Computed values

Y2(SO4)3 (Pbcn) was studied in r²SCAN, where its 4d orbital population per Y atom (occupied states) equals 1.1, its VBM-referenced center of mass of the occupied Y 4d partial DOS equals -4.02 eV, its 3p orbital population per S atom (occupied states) equals 1.2, its VBM-referenced center of mass of the occupied S 3p partial DOS equals -6.07 eV, its 2p orbital population per O atom (occupied states) equals 4.9 and its VBM-referenced center of mass of the occupied O 2p partial DOS equals -2.67 eV. Within r2SCAN+rVV10, La4PTe2Se (P2/m) is found to have a 5d orbital population per La atom (occupied states) of 2.1, a 4f orbital population per La atom (occupied states) of 0.2, a centre of gravity of the occupied La 4f states with respect to the Fermi energy of -2.28 eV, a 3p orbital population per P atom (occupied states) of 3.7, a centre of gravity of the occupied P 3p states with respect to the Fermi energy of -2.81 eV and a 5s orbital population per Te atom (occupied states) of 1.6. Within r2SCAN+rVV10, YMnInSe3 (Cmcm) is found to have a 4p orbital population per Se atom (occupied states) of 4.7 and a VBM-referenced center of mass of the occupied Se 4p partial DOS of -2.60 eV. ZrV5P3 (P21/m) was studied in r²SCAN, where its 4d orbital population per Zr atom (occupied states) equals 3.2, its centre of gravity of the occupied Zr 4d states with respect to the Fermi energy equals -3.14 eV, its 3d orbital population per V atom (occupied states) equals 4.1, its centre of gravity of the occupied V 3d states with respect to the Fermi energy equals -2.23 eV, its 3p orbital population per P atom (occupied states) equals 3.8 and its centre of gravity of the occupied P 3p states with respect to the Fermi energy equals -5.04 eV. Within r2SCAN+rVV10, Pb2P2Se6 (lead selenohypodiphosphate) (P2_1/c) is found to have a 6s orbital population per Pb atom (occupied states) of 2.0, a VBM-referenced center of mass of the occupied Pb 6s partial DOS of -7.03 eV, a 6p orbital population per Pb atom (occupied states) of 1.5, a 3p orbital population per P atom (occupied states) of 3.0, a 4p orbital population per Se atom (occupied states) of 4.4 and a VBM-referenced center of mass of the occupied Se 4p partial DOS of -2.14 eV. Sc2AgSn (P4/mmm) was studied in r²SCAN, where its 3d orbital population per Sc atom (occupied states) equals 1.9, its centre of gravity of the occupied Sc 3d states with respect to the Fermi energy equals -1.70 eV, its 4d orbital population per Ag atom (occupied states) equals 9.8, its centre of gravity of the occupied Ag 4d states with respect to the Fermi energy equals -5.18 eV, its 5s orbital population per Sn atom (occupied states) equals 1.5 and its centre of gravity of the occupied Sn 5s states with respect to the Fermi energy equals -7.88 eV. Within r2SCAN+rVV10, K2TlNpS4 (P2/m) is found to have a 3p orbital population per K atom (occupied states) of 6.0, a VBM-referenced center of mass of the occupied K 3p partial DOS of -13.54 eV, a 6s orbital population per Tl atom (occupied states) of 1.8, a VBM-referenced center of mass of the occupied Tl 6s partial DOS of -3.91 eV, a 6p orbital population per Tl atom (occupied states) of 1.1 and a 6d orbital population per Np atom (occupied states) of 2.4. Within r2SCAN+U, BaFe(PO4)F2 (P21/c) is found to have a 2p orbital population per O atom (occupied states) of 5.1, a VBM-referenced center of mass of the occupied O 2p partial DOS of -2.60 eV, a 2p orbital population per F atom (occupied states) of 5.7 and a VBM-referenced center of mass of the occupied F 2p partial DOS of -3.70 eV.